Formula; Method; ΔEc (GaAs relative to AlP) [eV]; ΔEv (AlP relative to GaAs) [eV]; Calculated band gap of AlP [eV]; Calculated band gap of GaAs [eV]
AlP/GaAs on In0.25Al0.75P(001); HSE06 + spin-orbit coupling; 0.440; -1.10; 2.04; 1.39